Crystal	Space group	Theory	Result
tetragonal Sc2Ga2AlAs5	I-4m2, #119	LDA	unit cell volume 483.4 Å³; number of atoms in the cell 20
orthorhombic ZnHgPb8Se8Te2	Amm2, #38	PET-OMAD-S (machine-learned potential)	unit cell volume (40 atoms) 1128 Å³
Zr6OsSb2	P-62m	PBEsol	unit cell volume (Z = 1) 190.7 Å³
triclinic Ba12Ho7AlO24	P-1, #2	HSE06	unit cell volume 755.0 Å³; number of atoms in the cell 44; volume per atom 17.16 Å³
tetragonal Sr2NbTiO6	P4/mmm, #123	r²SCAN	unit cell volume (10 atoms) 125.8 Å³
hexagonal Be3Ti2N4	P-6m2, #187	r2SCAN+rVV10	unit cell volume 72.54 Å³; number of formula units Z 1
rhombohedral TaVC2	R3m, #160	PBEsol	unit cell volume (hexagonal axes, Z = 3) 148.8 Å³; volume per atom 12.40 Å³
rhombohedral Co3Ni2	R-3m, #166	MACE-MPA-0 (machine-learned potential)	unit cell volume (hexagonal axes, 15 atoms) 163.7 Å³; volume per atom 10.91 Å³
tetragonal SrTaRu2Si2	P4mm, #99	PBE	unit cell volume (6 atoms) 121.0 Å³
monoclinic BaAgSn	C2, #5	PBEsol	unit cell volume 343.3 Å³; number of atoms in the cell 12; volume per atom 28.61 Å³
tetragonal Nb3B2	P4/mbm, #127	r²SCAN	unit cell volume (10 atoms) 126.9 Å³
tetragonal NbV2Rh3	P4/mmm, #123	SCAN	unit cell volume (Z = 1) 83.91 Å³